DFT-r2SCAN run on La₂CoPd [Amm2, No. 38] finished: magnetic transition temperature from mean-field theory (MFT) = 406 K
DFT-r2SCAN run on CoNi₄Al₅ [P4/mmm, No. 123] finished: magnetic transition temperature from mean-field theory (MFT) = 184 K, paramagnetic Curie–Weiss temperature = 184 K
DFT-r2SCAN run on Y₂CoIrGa [Imm2, No. 44] finished: magnetic transition temperature from mean-field theory (MFT) = 204 K, paramagnetic Curie–Weiss temperature = 204 K, bandwidth of the spin-wave dispersion = 189 meV
DFT-r2SCAN run on SrMnN₂ [P2₁/c, No. 14] finished: magnetic transition temperature from mean-field theory (MFT) = 999 K, bandwidth of the spin-wave dispersion = 345 meV, maximum spin-wave velocity = 41 km/s
r2SCAN+U run on AgFe(SeO4)2 [C2/m] finished: magnetic transition temperature from mean-field theory (MFT) = 29 K, paramagnetic Curie–Weiss temperature = -33 K
DFT-r2SCAN run on Rb₂Pt₃NpO₁₂ [R-3m, No. 166] finished: magnetic transition temperature from mean-field theory (MFT) = 180 K, paramagnetic Curie–Weiss temperature = 178 K
r2SCAN+U+rVV10 run on KTiVBr6 [C2/c] finished: magnetic transition temperature from mean-field theory (MFT) = 33 K, paramagnetic Curie–Weiss temperature = 20 K
DFT-r2SCAN run on Sr₃YFe₂O₉ [P-3m1, No. 164] finished: magnetic transition temperature from mean-field theory (MFT) = 372 K, paramagnetic Curie–Weiss temperature = 372 K, bandwidth of the spin-wave dispersion = 121 meV
DFT-r2SCAN run on Rb3NaMn2Br9 [P-3m1] finished: magnetic transition temperature from mean-field theory (MFT) = 481 K, paramagnetic Curie–Weiss temperature = 481 K, bandwidth of the spin-wave dispersion = 93 meV
r2SCAN+rVV10 run on BaGdAgSe₃ [Cmcm, No. 63] finished: magnetic transition temperature from mean-field theory (MFT) = 2.8 K, paramagnetic Curie–Weiss temperature = -3.2 K